{"compound": "gamma-copper(I) bromide", "space_group": "F-43m", "method": "GFN1-xTB (tight binding)", "volume of the unit cell [Å³]": 196.0, "number of atoms in the cell": 8}
{"compound": "Ta2VC3", "space_group": "I4/mmm", "method": "GGA-PBEsol", "volume of the unit cell [Å³]": 124.6, "number of formula units Z": 2}
{"compound": "ScCsSe2", "space_group": "R-3m", "method": "SevenNet-l3i5 (machine-learned potential)", "volume of the unit cell (hexagonal axes) [Å³]": 357.1, "number of atoms in the cell": 12}
{"compound": "Ga3In5As5Sb3", "space_group": "R3m", "method": "vdW-DF3-opt2", "volume of the unit cell (hexagonal axes, 48 atoms) [Å³]": 1402}
{"compound": "Ti2N2FBr", "space_group": "Pmm2", "method": "DFT-LDA", "volume of the unit cell (6 atoms) [Å³]": 82.71}
{"compound": "W6Ta", "space_group": "C2/m", "method": "MACE-MPA-0 (machine-learned potential)", "volume of the unit cell (14 atoms) [Å³]": 228.6}
{"compound": "VPd", "space_group": "Pm-3m", "method": "GGA-PBEsol", "volume of the unit cell (2 atoms) [Å³]": 28.97}
{"compound": "CaLiSeCl", "space_group": "R3m", "method": "PET-OMAD-S (machine-learned potential)", "volume of the unit cell (hexagonal axes) [Å³]": 350.4, "number of atoms in the cell": 12}
{"compound": "BiSbTe2", "space_group": "P3m1", "method": "PBE+D3(BJ)", "volume of the unit cell (Z = 3) [Å³]": 388.7}
{"compound": "Nb2TaSr4LiO12", "space_group": "I4/mmm", "method": "mBEEF", "volume of the unit cell (Z = 2) [Å³]": 523.2, "volume per atom [Å³]": 13.08}
{"compound": "Heusler SnMnCo2", "method": "HSEsol", "volume of the unit cell [Å³]": 222.7, "number of formula units Z": 4}
{"compound": "Na2Li2Cl3Br", "space_group": "P4/mmm", "method": "r²SCAN", "volume of the unit cell [Å³]": 165.4, "number of formula units Z": 1, "volume per atom [Å³]": 20.68}
{"compound": "Ti3Ga", "space_group": "Fm-3m", "method": "GGA-PBEsol", "volume of the unit cell [Å³]": 253.0, "number of atoms in the cell": 16}
{"compound": "rock-salt yttrium antimonide", "space_group": "Fm-3m", "method": "WC", "volume of the unit cell (8 atoms) [Å³]": 229.2}
{"compound": "demicheleite-(Br) (bismuth sulfobromide)", "space_group": "Pnma", "method": "optB86b-vdW", "volume of the unit cell [Å³]": 327.4, "number of formula units Z": 4}
{"compound": "LiGdIrH6", "space_group": "F-43m", "method": "r²SCAN", "volume of the unit cell (Z = 4) [Å³]": 340.2}
{"compound": "MgCdHg2Se4", "space_group": "I-42m", "method": "HSE", "volume of the unit cell (16 atoms) [Å³]": 456.9}
{"compound": "Ti4MnIr3", "space_group": "I4/mmm", "method": "r²SCAN", "volume of the unit cell (16 atoms) [Å³]": 230.7}
{"compound": "ZnSn2Br6", "space_group": "Cm", "method": "r²SCAN", "volume of the unit cell (18 atoms) [Å³]": 650.9}
{"compound": "LuYO3", "space_group": "I4/mcm", "method": "GGA-PBEsol", "volume of the unit cell [Å³]": 267.2, "number of formula units Z": 4}
{"compound": "Ge2Sb2Te5", "space_group": "Cm", "method": "GGA-PBEsol", "remark": "doubtful: the k-mesh, or the interpolation on it, may be too coarse", "volume of the unit cell [Å³]": 544.7, "number of formula units Z": 2}
{"compound": "NbNiBa2O6", "space_group": "P63/mmc", "method": "r2SCAN+U", "volume of the unit cell (80 atoms) [Å³]": 1062}
{"compound": "Al5Cu4Ru", "space_group": "P4/m", "method": "DFT-LDA", "volume of the unit cell [Å³]": 126.1, "number of atoms in the cell": 10, "volume per atom [Å³]": 12.61}
{"compound": "UHTeI", "space_group": "R3m", "method": "r2SCAN+rVV10", "volume of the unit cell (hexagonal axes) [Å³]": 312.5, "number of atoms in the cell": 12}